{"formula": "triclinic Mn6O7F5", "sg": "No. 1", "xc": "r²SCAN+U", "unit cell volume (18 atoms) [Å³]": 195.7}
{"formula": "orthorhombic W2Ru5Co", "sg": "No. 38", "xc": "HSE", "unit cell volume [Å³]": 214.7, "number of atoms in the cell": 16}